compound  symmetry  case  functional  remark  result
Eu(SH)Br  P63mc  -  r²SCAN+rVV10  -  300 K effective density of valence-band states NV 3.5e+21 per cm³; energy offset ΔE to the next same-spin valence band 0.00 eV
CaAu3Sn2  C2/m  -  r2SCAN  -  shear modulus 16.4 GPa; modulus of elasticity 46.1 GPa; Poisson's ratio σ 0.40; density 10.9 g cm⁻³; modulus of hydrostatic compression 78.0 GPa; elastic anisotropy index Aᵁ 1.1
As2GaInORb2  #8  under 1 GPa pressure  HSE06  -  calculated E_gap 1.8 eV
amorphous Si67B26Al7 oxide  -  -  r²SCAN+rVV10  a learned potential made the glass  density 2.193 g cm⁻³; modulus of elasticity 57.218 GPa; mean number of nearest neighbours around a cation 3.736; avg. bond length 1.575 Å; per-atom formation energy -2.873 eV atom⁻¹
K2Na2SSe  #99  -  r2SCAN  doubtful  hole effective mass (harmonic mean over directions) 1.525 m_e
CsNaSr6Nb16O32  Pm  -  r2SCAN  -  formation energy -2.8 eV atom⁻¹
Ba3O5Rh  #127  -  r2SCAN  -  depth of the other spin channel's band edge below the valence band maximum 0.17 eV; energy separation between the spin-up and spin-down conduction band minima 3.07 eV
Zr2V3Ru  P63/mmc  99Ru Mössbauer spectrum  r2SCAN  -  Ru Mössbauer isomer shift with respect to ruthenium metal 0.34 mm/s; Ru quadrupole coupling constant 0.76 mm/s; Vzz(Ru) 9.79 ×10²¹ V/m²; asymmetry parameter η of the Ru EFG tensor 0.01
Ag2CdS2Se2Sn  #42  holes  r²SCAN+SOC  The undoped crystal's own electrons and holes change the coefficient by 10 μV/K or more up to 10¹⁹ per cm³ at 600 K and up to 10²⁰ at 900 K, and the second set's often at heavier doping and lower temperature too. Those values, of which some even have their sign reversed, hang on the gap, and on giving electrons and holes the same relaxation time. r2SCAN usually makes a gap too narrow. HSE06 gives these bands a gap of 0.91 eV  absolute Seebeck coefficient S(T = 600 K) at doping level N = 1e+18 cm⁻³ 25 μV/K; absolute Seebeck coefficient S(T = 600 K) at doping level N = 1e+19 cm⁻³ 418 μV/K; absolute Seebeck coefficient S(T = 600 K) at doping level N = 1e+20 cm⁻³ 260 μV/K; absolute Seebeck coefficient S(T = 600 K) at doping level N = 1e+21 cm⁻³ 125 μV/K
NaCl-type LuTe  -  -  r²SCAN+rVV10  -  formation energy -1.3 eV atom⁻¹
MgF2(101) on a tetragonal MoO2(100) substrate  -  -  r²SCAN+rVV10  this method missed its lab check  film ε∞,zz (z along the surface normal) 1.98
β-Al2Ca3N4  -  -  r2SCAN  -  3p orbital population per Al atom (occupied states) 0.9; barycentre of the filled part of the Al 3p band referenced to the valence band edge Ev -2.72 eV; 2p orbital population per N atom (occupied states) 4.7; barycentre of the filled part of the N 2p band referenced to the valence band edge Ev -1.72 eV